Calculated properties

r²SCAN gives Ag₂Te₂Se in No. 12 a DOS within ~0.2 eV of EF of 0.535 states/eV per atom, a Hill shear modulus of 8.54 GPa, a Hill Young's modulus EH of 24.39 GPa, a polycrystalline Poisson's ratio ν (Hill average) of 0.428, a polycrystalline longitudinal sound velocity of 3.123 km s⁻¹ and a vt (polycrystal) of 1.111 km s⁻¹. HSE06 predicts that TaAu in No. 67 (at a pressure of 10 GPa) has a DOS within ~0.2 eV of EF of 0.548 states/eV per atom and a mean carrier speed at the Fermi energy of 5.747 10⁵ m/s. TASK predicts that SrLaO₄ in No. 8 has a DOS within ~0.2 eV of EF of 1.215 states/eV per atom. r²SCAN+SOC predicts that Ba2Cd2In in Immm has a DOS within ~0.2 eV of EF of 0.735 states/eV per atom. PBEsol+SOC gives HfMnPtRh in No. 216 a DOS within ~0.2 eV of EF of 0.791 states/eV per atom, a maximum local spin moment of 3.838 Bohr magnetons and a largest single-atom μ_orb (magnitude) of 0.028 Bohr magnetons. LDA gives FePt2Ni in P4/mmm (-2.25% uniaxial strain along [001], other dimensions held) a DOS within ~0.2 eV of EF of 1.027 states/eV per atom, a mean carrier speed at the Fermi energy of 2.898 10⁵ m/s, a near-EF spin polarization of -53.85 % and a maximum local spin moment of 3.028 Bohr magnetons. HSE06 gives Ir₃Au in No. 65 a DOS within ~0.2 eV of EF of 0.935 states/eV per atom and a mean carrier speed at the Fermi energy of 4.842 10⁵ m/s. GGA-PBEsol gives CaLaAg₂As₂ in No. 164 (cell parameters taken from CaLaPd₂As₂) a DOS within ~0.2 eV of EF of 0.349 states/eV per atom, a direction-averaged ωp of 2.731 eV, an ωp (basal plane) of 3.006 eV, a Drude plasma energy ħω_p along the c axis of 2.075 eV, a bulk resistivity × MFP, directional mean of 28.30 10⁻¹⁶ Ω m² and a (ρλ)_ab of 23.83 10⁻¹⁶ Ω m².